Calculated properties

- cadmium beryllium telluride (CdBe4Te5) (I-4m2, No. 119): DFT (PBEsol) mean electron mass 0.38 electron masses
- barium rhodium palladium antimonide (Ba2RhPd4Sb3) (P-4m2, No. 115): DFT (r2SCAN) states at Fermi level with spin-orbit coupling 0.74 per eV per atom
- LiClO4 (Pnma, No. 62): DFT (r2SCAN) (remark: has imaginary modes) electronic permittivity 2.31, refractive index 1.52, birefringence 0.004, reflectance below the gap 0.043, electronic polarisability 5.13 Å³ per formula unit, highest polar longitudinal frequency 1220 cm-1
- NaSbSe2 (C2/c, No. 15): DFT (r2SCAN) density 4.59 g/cm³, energy above competing phases -57 meV/atom, cohesive energy 2.93 eV/atom [measured: NaSbSe2 (β, NaCl type, high-temperature modification, Fm-3m): density = 4.68 g/cm³ (directly measured, not X-ray density)]
- La8Si5ON14 (P-1, No. 2): hybrid DFT (HSE06) calculated band gap 3.40 eV
- Sn(100) (I41/amd)/CuRhO2(01-12) (R-3m) junction: r2SCAN+rVV10 (remark: this method failed a lab check: work of separation) work of separation 1.75 J/m²
- sodium manganese fluoride (Na2MnF5) (P21/c, No. 14): r2SCAN+U bulk over shear modulus 2.55, longitudinal sound speed 4.58 km/s, transverse sound speed 2.32 km/s, mean sound speed 2.60 km/s, Debye temperature 331 K, minimum lattice thermal conductivity 0.94 W/(m K)
- copper gallium aluminum selenide (Cu3GaAl2Se6) (C2, No. 5), (111)-oriented surface, 3 Se termination above 3 Al, 3 Se and Ga2Al, from the bulk band edges: hybrid DFT (HSE06) surface electron affinity 4.00 eV
- hafnium manganese boride (HfMn4B2) (Cmmm, No. 65): DFT (r2SCAN) resistivity times mean free path along worst axis 66.9 ×10⁻¹⁶ Ω m²
- scandium cobalt boride (ScCo3B2) (P6/mmm, No. 191): DFT (r2SCAN) interband ε2 (3 eV) 12, interband ε2 (5 eV) 8.1
- barium magnesium tin oxide (Ba4MgSn3O12) (Im-3m, No. 229): DFT (r2SCAN) magnetisation 0.082 T, spin polarisation at Fermi level -100 %
- Ti-Au-Sn compound Ti2AuSn (P4/mmm, No. 123): DFT (r2SCAN) shear modulus 65.0 GPa, Young's modulus 167 GPa, Poisson ratio 0.28, density 9.48 g/cm³, hydrostatic bulk modulus 128 GPa, universal anisotropy index 0.56
- ScUS4 (C2/m): r2SCAN+rVV10 energy above hull 72 meV/atom, cohesive energy 5.53 eV/atom, density 4.62 g/cm³, formation energy with spin-orbit coupling -1.790 eV/atom
- Ta-Ru-Rh-In compound TaRuRhIn (F-43m, No. 216): DFT (r2SCAN) net moment 0.23 μB per atom
- Cu3In2Sn3 (R-3m): r2SCAN+rVV10 volume 20.4 Å³ per atom
- InAl2B2Sb4P (Imm2, No. 44): LAK (remark: doubtful) mean electron mass 0.32 electron masses
- Ag5AuTe6 (C2/m): r2SCAN+rVV10 daylight through a 10 nm film 71 %, width of hyperbolic range 0.00 eV, mean interband ε2 from 800 to 2500 nm 31
- HfPdNi2Ge2 (P4mm), +2% biaxial strain in the (001) plane: DFT (LDA) volume 14.2 Å³ per atom
- Ba2PdO3 (Immm), (101) surface, ending in Ba over O: DFT (r2SCAN) surface energy 0.89 J/m²
- Cs-Li-In-Sn compound Cs4LiInSn3 (Cc, No. 9): TASK calculated band gap 1.50 eV
- Cu3ReCl2F6 (C2/m): r2SCAN+rVV10 magnetisation 0.13 T, spin polarisation at Fermi level 100 %
- ruthenium zinc boride (Ru5Zn2B4) (Pbam, No. 55), 99Ru Mössbauer spectrum: DFT (r2SCAN) mean isomer shift against Ru metal -0.36 mm/s
- calcium titanium antimonide (CaTiSb2) (R-3m, No. 166): r2SCAN+rVV10 calculated band gap with spin-orbit coupling 0.00 eV
- strontium manganese gallium phosphide (SrMnGaP) (P4/nmm, No. 129): r2SCAN+SOC magnetic anisotropy constant 0.22 MJ/m³, magnetic anisotropy energy 0.12 meV per magnetic atom